DFT results

According to r2SCAN, orthorhombic V$_7$WO$_{16}$ (Fmmm, #69) has a total magnetic moment per atom of 0.38 μ_B/atom.
At the r²SCAN+rVV10 level, monoclinic PbIn$_2$ThTe$_4$ (P2/m, #10) shows a V$_{zz}$ at the Pb nucleus of 8.81 ×10²¹ V/m², an asymmetry parameter of the electric field gradient at Pb of 0.17, a V$_{zz}$ at the Th nucleus of -10.3 ×10²¹ V/m², an asymmetry parameter of the electric field gradient at Th of 0.51, a magnitude of C$_Q$(Th) of 778 MHz and a highest Th NQR frequency of 223 MHz.
At the HSE06 level, Fe in an interstitial position in tetragonal ZrO$_2$ (remark: further charges may be stable) shows a charge-state transition level (+3/+4) referenced to the VBM of 1.81 eV, a charge-state transition level (+3/+4) under the CBM of 3.92 eV, a charge-state transition level (+2/+3) referenced to the VBM of 2.52 eV, a charge-state transition level (+2/+3) under the CBM of 3.20 eV, a charge-state transition level (0/+1) referenced to the VBM of 5.24 eV and a charge-state transition level (0/+1) under the CBM of 0.48 eV.
At the r²SCAN+rVV10 with HSE06 band edges level, monolayer BiOCl on Cu(100) (remark: this method failed a lab check: a barrier's change between two contacts, against spectra) shows a Schottky barrier to the valence band of 3.879 eV.
According to r2SCAN, orthorhombic Zr$_2$Pt (Pnma, #62) has an ε$_1$ at 633 nm of 2.8 and an ε$_2$ at 633 nm of 20.
At the HSE06 level, orthorhombic AgPS (Pnma, #62) shows a calculated energy gap of 0.88 eV.
According to r2SCAN, Tb2Cu2In (P4/mbm) has an intensity reflection coefficient at 450 nm of 46 %, an intensity reflection coefficient at 550 nm of 44 %, an intensity reflection coefficient at 633 nm of 52 % and an intensity reflection coefficient at 650 nm of 53 %.
At the OFR2 level, Ag2ReF6 (P-3m1) (remark: doubtful: it includes the strain energy of another functional's geometry) shows a formation energy per atom of -1.51 eV atom⁻¹.